First-principles data

Fe6Ti3TaSc2 [#107] was studied in r2SCAN+rVV10, where its unit-cell volume equals 323.6 Å³ and its number of formula units Z equals 2.

Within PET-OMat-S (machine-learned potential), ordered Hf0.5Zr0.5TaN [#74] is found to have a unit-cell volume (24 atoms) of 345.1 Å³ and a volume per atom of 14.38 Å³.

Within DFT (r2SCAN), SnIr2Dy2 [#127] is found to have a unit cell volume of 211.7 Å³ and a number of formula units Z of 2.

Al2BP2As [I-4m2] was studied in PET-MAD-S 1.6+D3(BJ) (machine-learned potential), where its volume of the unit cell (12 atoms) equals 214.1 Å³.

Within PET-MAD-S 1.6 (machine-learned potential), ordered Ca2PBr0.5I0.5 [#166] is found to have a unit cell volume (hexagonal axes) of 684.3 Å³ and a number of atoms in the cell of 24.

Y2S2Te [#164] was studied in DFT (LDA), where its unit cell volume (Z = 1) equals 124.1 Å³.

Within DFT (LDA), Ca2SrAs2 [#164] is found to have a unit-cell volume (Z = 1) of 143.0 Å³.

Li2VOF4 [Cc] was studied in r2SCAN+U, where its unit cell volume (Z = 4) equals 328.0 Å³ and its volume per atom equals 10.25 Å³.

Within PET-OMat-S (machine-learned potential), FePt3 [#123] is found to have a volume of the unit cell (Z = 1) of 59.62 Å³.

Within OFR2, davemaoite (CaSiO3) [#221] is found to have a conventional cell volume of 45.70 Å³ and a number of atoms in the cell of 5.

Ca3Ge4 [#176] was studied in DFT (r2SCAN), where its cell volume V (42 atoms) equals 996.7 Å³.

Zn3CdMgSe5 [#44] was studied in optPBE-vdW, where its unit-cell volume equals 513.9 Å³ and its number of formula units Z equals 2.